{"formula": "Pb1 S3", "sg": "#11", "xc": "r2SCAN+rVV10", "K_0 [GPa]": 20}
{"formula": "BiZn2VO6", "sg": "Pnma", "xc": "r2SCAN+rVV10", "K_0 [GPa]": 103}
{"formula": "Sb2 Te1 Y3", "sg": "#164", "xc": "r2SCAN+rVV10", "K_0 [GPa]": 66}
{"formula": "Ta2AlB6", "sg": "P6/mmm", "xc": "DFT (r2SCAN)", "K_0 [GPa]": 275}
{"formula": "Nb2 Se4 Ta1", "sg": "#12", "xc": "DFT (r2SCAN)", "K_0 [GPa]": 94}
{"formula": "ordered Ge0.25Si0.75", "sg": "#42", "xc": "DFT (r2SCAN)", "K_0 [GPa]": 83}
{"formula": "Ag3 Ca2 Sc1", "sg": "#123", "xc": "DFT (PBEsol)", "K_0 [GPa]": 54}
{"formula": "Ru2 Sc1 Zr2", "sg": "#63", "xc": "DFT (r2SCAN)", "K_0 [GPa]": 142}
{"formula": "Cu2GeS3 (copper germanium sulphide)", "sg": "#157", "xc": "DFT (r2SCAN)", "K_0 [GPa]": 75}
{"formula": "B1 Pt2 Y1", "sg": "#180", "xc": "DFT (r2SCAN)", "K_0 [GPa]": 171}
{"formula": "Fe2 Ge1 La1 P1", "sg": "#107", "xc": "DFT (r2SCAN)", "K_0 [GPa]": 88}
{"formula": "Kurrol's salt potassium metaphosphate", "xc": "DFT (r2SCAN)", "K_0 [GPa]": 29}
{"formula": "Co8 Mg1 Zr3", "sg": "#160", "xc": "DFT (r2SCAN)", "K_0 [GPa]": 151}
{"formula": "As1 Li2 Rb1", "sg": "#166", "xc": "vdW-DF2", "K_0 [GPa]": 19}
{"formula": "LaPd2Ge", "sg": "Pnma", "xc": "DFT (r2SCAN)", "K_0 [GPa]": 108}
{"formula": "Ca2 Ni16 Zn1", "sg": "#160", "xc": "DFT (r2SCAN)", "K_0 [GPa]": 151}
{"formula": "Fe3 Mn1 Ni2", "sg": "#12", "xc": "MACE-MPA-0 (machine-learned potential)", "K_0 [GPa]": 152}
{"formula": "Ca1 Pd1 Pt1", "sg": "#74", "xc": "DFT (r2SCAN)", "K_0 [GPa]": 126}
{"formula": "C1 Fe1 Sc2 Zn1", "sg": "#123", "xc": "DFT (r2SCAN)", "K_0 [GPa]": 113}
{"formula": "C10H8Br2Fe", "sg": "#4", "xc": "r2SCAN+rVV10", "K_0 [GPa]": 12}
{"formula": "MgNb3Co8", "sg": "P3m1", "xc": "DFT (r2SCAN)", "K_0 [GPa]": 183}
{"formula": "Ag2 Cd1 S2 Se2 Sn1", "sg": "#5", "xc": "DFT (r2SCAN)", "K_0 [GPa]": 53}
{"formula": "ordered Mg0.5Hg0.5SiAs2", "sg": "#40", "xc": "DFT (r2SCAN)", "K_0 [GPa]": 61}
{"formula": "BeCdSn2P4", "sg": "I-4", "xc": "DFT (PBEsol)", "K_0 [GPa]": 71}